First-principles data

We ran r2SCAN meta-GGA on hexagonal Au2InBi2 in P63mc (spin-paired calculation) and found that its enthalpy of formation is -0.07 eV atom⁻¹.

When tetragonal CoNbO4 in I41md is calculated with r2SCAN+U, the enthalpy of formation is -2.18 eV atom⁻¹.

We ran r2SCAN meta-GGA on orthorhombic Cr2CoB2 in Immm (spin-paired calculation) and found that its enthalpy of formation is -0.25 eV atom⁻¹.

We ran r2SCAN meta-GGA on orthorhombic HfReOs in Imma and found that its enthalpy of formation is -0.40 eV atom⁻¹.

When monoclinic BaSnS2 in P21/c is calculated with DFT (PBE), the enthalpy of formation is -1.33 eV atom⁻¹.

We ran DFT (PBEsol) on hexagonal Ba3IrN3 in P63/m and found that its enthalpy of formation is -0.55 eV atom⁻¹.

We ran r2SCAN meta-GGA on orthorhombic BaAsH in Cmcm and found that its enthalpy of formation is -0.83 eV atom⁻¹.

We ran r2SCAN meta-GGA on orthorhombic ordered HfVAs0.5P0.5 in Cmmm and found that its enthalpy of formation is -1.00 eV atom⁻¹.

We ran DFT (PBE) on Rb4PdSn4 in C2/c and found that its enthalpy of formation is -0.34 eV atom⁻¹.

When rhombohedral Ca4Cu7P5 in R3m is calculated with r2SCAN meta-GGA, the enthalpy of formation is -0.76 eV atom⁻¹.

When tetragonal TlPaO4 in P4/nbm is calculated with r2SCAN meta-GGA, the enthalpy of formation is -2.54 eV atom⁻¹.

We ran r2SCAN+rVV10 on NaBeF3 in I-4 and found that its enthalpy of formation is -3.30 eV atom⁻¹.

We ran DFT (PBE) on tetragonal TiSnS4 in I-4 and found that its enthalpy of formation is -0.69 eV atom⁻¹.

When triclinic As4OS3·H2O in P1 is calculated with r2SCAN+rVV10, the enthalpy of formation is -0.53 eV atom⁻¹.

When orthorhombic AgSbS2 (silver antimony sulfide) in Fdd2 is calculated with r2SCAN+rVV10, the enthalpy of formation is -0.24 eV atom⁻¹. As measured, AgSbS2 (phase not stated) has a formation enthalpy of -103 kJ/mol (298 K, EMF).

When tetragonal RbBa2Ta3O10 in I4mm is calculated with r2SCAN meta-GGA, the enthalpy of formation is -3.10 eV atom⁻¹.

We ran r2SCAN meta-GGA on rhombohedral Rb2AgC3 in R3m and found that its enthalpy of formation is 0.30 eV atom⁻¹.

When monoclinic Li3TiS3I in Pm is calculated with r2SCAN+rVV10, the enthalpy of formation is -1.44 eV atom⁻¹.

We ran HSE06 hybrid DFT on monoclinic Hg2MoTe2O8 in C2/c and found that its enthalpy of formation is -1.10 eV atom⁻¹.

We ran r2SCAN+D4 on orthorhombic CuSiSe2I in Pmn21 and found that its enthalpy of formation is -0.36 eV atom⁻¹.

We ran DFT-LDA on Be2VO3F3 in C2 and found that its enthalpy of formation is -3.04 eV atom⁻¹.

We ran r2SCAN+U on tetragonal MnScF6 in P4/m and found that its enthalpy of formation is -3.48 eV atom⁻¹.

When monoclinic (NO2)BrF6 (nitryl hexafluorobromate) in C2/m is calculated with r2SCAN+D4, the enthalpy of formation is -0.81 eV atom⁻¹.

When Li5Al3Si2P2 in P-4m2 is calculated with HSE06 hybrid DFT, the enthalpy of formation is -0.52 eV atom⁻¹.